1. RhSbAs (space group P21/c): ensemble Monte Carlo (on r2SCAN's valleys corrected by HSE06) v_drift (electrons, F = 100 kV/cm) 0.55 10⁷ cm/s